Computed values

Compound	Functional	Remark	Electron barrier [eV]	Hole barrier [eV]
P6/mmm ScB$_{2}$(10-11)/R-3m RbDyO$_{2}$(0001) stack	r²SCAN+rVV10 with HSE06 band edges	this method failed a lab check: a barrier's change between two metals on one substrate; 4f levels left out	4.31	0.72